crystal, space group, theory, X-ray absorption cross section at the first maximum of the nitrogen K edge from the Bethe–Salpeter equation [Mb]
wurtzite GaN, P63mc, the Bethe-Salpeter equation for an X-ray absorption spectrum (on r2SCAN's bands), 3.17